crystal & symmetry & system & method & remark & result \\
\hline
stannite CuZn$_2$GaSe$_4$ & - & Zn-site Fe, in the growth that favours it most & r²SCAN with HSE06 band edges & further charges may be stable & formation energy at the VBM for charge state +1 -0.28 eV; formation energy at the VBM for charge state 0 0.23 eV; formation energy at the VBM for charge state -1 2.02 eV \\
HoPdBi & F-43m & Sb on Bi's site, in the growth that favours it most & r²SCAN with HSE06 band edges & - & formation energy at the VBM for charge state 0 0.03 eV \\
iodyl disulfate & No. 14 & H interstitial defect, in equilibrium with the phases into which the crystal would decompose & r²SCAN+rVV10 with HSE06 band edges & further charges may be stable & formation energy at the VBM for charge state +1 -1.55 eV; formation energy at the VBM for charge state 0 1.57 eV; formation energy at the VBM for charge state -1 4.66 eV \\
indium(II) sulfide & No. 58 & S-site Br, in the growth that favours it most & r²SCAN with HSE06 band edges & further charges may be stable & formation energy at the VBM for charge state +1 -0.89 eV \\
CdTe & P6422 & interstitial Te, in the growth that favours it most & r²SCAN+rVV10 with HSE06 band edges & - & formation energy at the VBM for charge state +2 0.93 eV; formation energy at the VBM for charge state +1 1.21 eV; formation energy at the VBM for charge state 0 1.11 eV \\
ordered Sr$_{0.5}$Ca$_{0.5}$O & No. 141 & Sr-site La, in the growth that favours it most & r²SCAN with HSE06 band edges & further charges may be stable & formation energy at the VBM for charge state +2 -3.76 eV; formation energy at the VBM for charge state +1 -4.07 eV; formation energy at the VBM for charge state 0 0.93 eV \\
BeZnGe$_2$As$_4$ & No. 121 & As vacancy, in the growth that favours it most & r²SCAN with HSE06 band edges & further charges may be stable & formation energy at the VBM for charge state 0 1.95 eV; formation energy at the VBM for charge state -1 2.67 eV \\
beta-beryllia & - & Be vacancy, in the growth that favours it most & r²SCAN with HSE06 band edges & - & formation energy at the VBM for charge state +3 2.69 eV; formation energy at the VBM for charge state +2 2.86 eV; formation energy at the VBM for charge state -1 5.88 eV; formation energy at the VBM for charge state -2 9.30 eV \\
CaCo$_2$O$_4$ & No. 62 & Ca interstitial, in the growth that favours it most & r²SCAN with HSE06 band edges & further charges may be stable & formation energy at the VBM for charge state +2 4.58 eV; formation energy at the VBM for charge state +1 6.19 eV \\
lithium aluminum ditelluride & No. 122 & Li vacancy, in the growth that favours it most & r²SCAN+rVV10 with HSE06 band edges & further charges may be stable & formation energy at the VBM for charge state +2 1.57 eV; formation energy at the VBM for charge state +1 1.17 eV; formation energy at the VBM for charge state 0 0.83 eV; formation energy at the VBM for charge state -1 1.48 eV \\
MgCd$_2$ZnO$_4$ & No. 74 & Cd-site Ho, site 4d at 0.25 0.25 0.75, in the growth that favours it most & r²SCAN with HSE06 band edges & further charges may be stable & formation energy at the VBM for charge state +1 -1.70 eV; formation energy at the VBM for charge state 0 0.21 eV \\
diamond-cubic Ge & Fd-3m & Ta on Ge's site, in the growth that favours it most & r²SCAN with HSE06 band edges & further charges may be stable & formation energy at the VBM for charge state +1 4.05 eV; formation energy at the VBM for charge state -2 5.65 eV \\
Ga3AlN4 & Cm & Mg on Ga's site, site 2a at 0.25 0 0.58, in the growth that favours it most & r²SCAN with HSE06 band edges & further charges may be stable & formation energy at the VBM for charge state 0 2.00 eV; formation energy at the VBM for charge state -1 2.59 eV \\
Mg2CdZnS4 & I-42m & interstitial H, in the growth that favours it most & r²SCAN with HSE06 band edges & - & formation energy at the VBM for charge state +1 -0.13 eV; formation energy at the VBM for charge state -1 4.49 eV \\
2H-tin(IV) sulfide & No. 164 & Sn vacancy, in the growth that favours it most & r²SCAN+rVV10 with HSE06 band edges & - & formation energy at the VBM for charge state +3 0.87 eV; formation energy at the VBM for charge state +2 0.17 eV; formation energy at the VBM for charge state +1 1.59 eV; formation energy at the VBM for charge state 0 2.39 eV; formation energy at the VBM for charge state -2 6.61 eV \\
Ba$_4$Nb$_2$O$_9$ & No. 176 & Ba-site K, site 4f at 1/3 2/3 0.14, in the growth that favours it most & r²SCAN with HSE06 band edges & further charges may be stable & formation energy at the VBM for charge state +1 0.02 eV; formation energy at the VBM for charge state 0 1.19 eV; formation energy at the VBM for charge state -1 2.24 eV \\